Computed values

cubic BaF2 (Fm-3m), F vacancy by r2SCAN with HSE06 band edges => emission bandwidth at room temperature for hole capture by a center of charge 0 0.65 eV
monoclinic La<sub>5</sub>O<sub>2</sub>NS<sub>4</sub> (C2/m), N vacancy defect by r2SCAN with HSE06 band edges (remark: further charges may be stable) => emission FWHM at room temperature for electron capture in charge state +3 0.42 eV